Formula  Symmetry  System  Method  Remark  Result
Sc$_{2}$MnNbO$_{7}$  Cm  -  DFT-r2SCAN  -  lowest optical-branch frequency at the BZ center (negative for an imaginary mode) 90.22 cm⁻¹
LaPd$_{2}$P  Cmcm  -  DFT-r2SCAN  -  E$_{form}$ -1.03 eV atom⁻¹
Mn$_{2}$AlB$_{2}$ MAB phase(101) surface  -  -  DFT-PBEsol  -  work function Φ 4.96 eV
La$_{2}$Au$_{4}$ZnAl$_{3}$  P$\bar{4}$m2  -  DFT-r2SCAN  -  closest Au–Al contact distance 2.52 Å; closest Au–Zn contact distance 2.61 Å; closest La–Au contact distance 3.39 Å
Hf$_{2}$Ti$_{4}$In$_{3}$N$_{3}$  C2/c  -  DFT-r2SCAN  -  E$_{form}$ -1.18 eV atom⁻¹
MgAl$_{2}$SiP$_{4}$(230) surface  Pmn2$_{1}$  -  DFT-r2SCAN  -  γ$_{surf}$ 0.87 J/m2
PtP$_{2}$S$_{6}$  C2  -  r2SCAN+rVV10 and r2SCAN  signs depend on the cell's orientation  piezoelectric constant e$_{14}$ -0.01 C/m2; piezoelectric constant e$_{16}$ -0.20 C/m2; piezoelectric constant e$_{21}$ -0.19 C/m2; piezoelectric constant e$_{22}$ 0.20 C/m2; piezoelectric constant e$_{23}$ 0.01 C/m2; piezoelectric constant e$_{25}$ -0.02 C/m2
CClN  Imm2  -  HSE03  -  calculated band gap E$_{g}$ 6.59 eV
Cd$_{2}$P$_{3}$Cl  C2/c  conduction electrons  HSE06+SOC  -  Seebeck coefficient at 900 K and a carrier concentration of 1e+18 cm⁻³ -575 μV/K; Seebeck coefficient at 900 K and a carrier concentration of 1e+19 cm⁻³ -378 μV/K; Seebeck coefficient at 900 K and a carrier concentration of 1e+20 cm⁻³ -191 μV/K; Seebeck coefficient at 900 K and a carrier concentration of 1e+21 cm⁻³ -53 μV/K
marokite-type Mn$_{3}$O$_{4}$  -  T/K = 300  r2SCAN+U  -  frequency at 50% cumulative lattice thermal conductivity 80 cm⁻¹; frequency at 90% cumulative lattice thermal conductivity 338 cm⁻¹
Zn$_{2}$Sn$_{2}$SbP$_{3}$  C2  mobile holes (h⁺)  r2SCAN+SOC  The undoped crystal's own electrons and holes change the coefficient by 10 μV/K or more up to 10¹⁸ per cm³ at 900 K, and the second set's often at heavier doping and lower temperature too. Those values hang on the gap, and on giving electrons and holes the same relaxation time. r2SCAN usually makes a gap too narrow. HSE06 gives these bands a gap of 1.00 eV  peak τ-scaled power factor σS²/τ at room temperature 9.1 ×10¹⁰ W/(m K² s); peak τ-scaled power factor σS²/τ at 600 K 32 ×10¹⁰ W/(m K² s); peak τ-scaled power factor σS²/τ at 900 K 61 ×10¹⁰ W/(m K² s)
Sr2MnRh3As4  P-4m2  -  DFT-r2SCAN  -  largest sphere-integrated spin magnetic moment 3.87 μB